| compound | symmetry | method | min. internuclear distance [Å] |
|---|---|---|---|
| Ca2N2S | C2/c, monoclinic | r2SCAN | 1.241 |